orthorhombic La2CuTiSe5 (Cmc2_1, #36) | HSE06 | theoretical E_gap 1.2 eV
orthorhombic ordered Sr2InZn3Sn1.5Ge2.5 (Fmm2, #42), +1.5% biaxial strain in the (001) plane | r2SCAN | theoretical E_gap 0.0 eV
tetragonal CaPd2Zn4 (P4_2/mnm, #136) | r2SCAN | theoretical E_gap 0.0 eV
zinc-blende CuBr, at 0.5 GPa | MS0 | theoretical E_gap 0.9 eV; vs experiment: CuBr (zinc blende, F-43m) at ambient pressure: band gap 3.05 eV (298 K)
monoclinic HfTeS4 (C2/m, #12) | optB88-vdW | theoretical E_gap 1.0 eV
tetragonal LaMnTiGe2(100) slab (I-4m2, #119), 4.1 Å film | PBEsol+DMFT | theoretical E_gap 0.0 eV
SnMoS3Te (P3m1) | r2SCAN+rVV10 | theoretical E_gap 0.0 eV
TbMn2 (Cmcm) | r2SCAN (remark: 4f levels left out) | theoretical E_gap 0.0 eV
monoclinic Gd2Zr2O7 (P2_1/c, #14) | HSE06 | theoretical E_gap 5.5 eV
SrSnTe2 (R-3m) | HSE06 | theoretical E_gap 1.7 eV
monoclinic Co2O(PO4) (C2/c, #15) | HSE06 | theoretical E_gap 2.3 eV
orthorhombic Pb3CdSe4 (Amm2, #38), at 4 GPa | HSE06 | theoretical E_gap 0.7 eV
monoclinic CaGeO3 (C2/c, #15) | HSE06 | theoretical E_gap 5.0 eV
Ce4Mn4SiGe3 (I4mm) | HISS | theoretical E_gap 0.0 eV
trigonal Zn(OH)2 (P-3m1, #164) | HSE06 | theoretical E_gap 4.6 eV
cubic TaNi3 (Pm-3m, #221) | PBEsol | theoretical E_gap 0.0 eV
LiCa4FePd10O16 (I-42m) | HSE06 | theoretical E_gap 0.3 eV
AgIrBr2F4 (P-1) | HSE06 | theoretical E_gap 0.0 eV
monoclinic MgCrF4 (C2/c, #15) | HSE06 | theoretical E_gap 4.5 eV
tetragonal TiPd6Bi (P4/mmm, #123) | r2SCAN | theoretical E_gap 0.0 eV
Rb3Ca2BiO6 (C2/m) | HSE06 | theoretical E_gap 3.2 eV
orthorhombic CsRbLiI3 (Cmcm, #63) | HSE06 | theoretical E_gap 4.8 eV
monoclinic K2CeCdS4 (P2/m, #10) | HSE06 | theoretical E_gap 1.9 eV
monoclinic Fr4RhO4 (C2/m, #12) | HSE06 | theoretical E_gap 2.4 eV